Na2FeScS4 (P2/m)
functional: r²SCAN
magnetic moment: 0.00 μB per formula unit

Pt4PbSb3 (P6_3/mmc)
functional: revTPSS
net moment: 0.00 μB/formula unit

LaRh (Cmcm)
functional: r²SCAN
net magnetic moment: 0.00 μB per formula unit

Y2FeAlO6 (P2_1/c)
functional: r2SCAN+U
total spin moment per formula unit: 0.00 μB

MoAl4C3 (R-3m)
functional: r²SCAN
total spin moment: 0.00 μB/formula unit

Mn31MoN32 (I4/mmm)
functional: r²SCAN
magnetic moment: 2.22 μB per formula unit

TaZnCN (P6_3mc)
functional: r2SCAN+rVV10
magnetic moment: 0.00 μB/formula unit

LiRh2As (Fm-3m)
functional: r²SCAN
total spin moment per formula unit: 0.00 μB

Pd2Pt3Ni2 (I4mm)
functional: LDA
remark: another spin order may be lower
total spin moment: 1.76 μB/formula unit

SnFe3 (Pm-3m)
functional: HSE06
total magnetic moment: 8.55 μB per formula unit

CsCl-type AgCl
functional: HSE06
total magnetic moment per formula unit: 0.00 μB

CsTlSnSe3 (Cmc2_1)
functional: r2SCAN+rVV10
total spin moment: 0.00 μB per formula unit

Cu2CdGeTe3Se (Cm)
functional: r²SCAN
magnetic moment: 0.00 μB/formula unit

Ac3AlSe6 (Cmc21)
functional: r2SCAN+rVV10
magnetic moment: 0.00 μB per formula unit

Ag3CrF7 (Cm)
functional: r²SCAN
net moment per formula unit: 2.00 μB

Hf4Cr5Mn3 (P6_3/mmc)
functional: PBE
magnetic moment: 0.00 μB per formula unit

RhTaO4 (P2)
functional: r²SCAN
magnetic moment: 0.00 μB/formula unit

KTbZnTe3 (Cmcm)
functional: r2SCAN+rVV10
remark: 4f moments left out
total spin moment: 0.00 μB per formula unit

Tm2SnS5 (Imm2)
functional: HSE06
remark: 4f moments left out
magnetic moment per formula unit: 0.00 μB

BaNi6C2 (Fd-3m)
functional: r2SCAN+rVV10
net moment per formula unit: 0.00 μB

LaMg2Pd (Cmcm)
functional: r2SCAN+rVV10
net moment per formula unit: 0.00 μB

Co2PtNi (Pmma)
functional: r²SCAN
total spin moment: 4.87 μB per formula unit

Cu2Mo2O5 (Pmm2)
functional: r²SCAN
net moment: 0.00 μB/formula unit

PrCo12B6 (R-3m)
functional: r²SCAN
remark: 4f moments left out
net moment: 9.62 μB/formula unit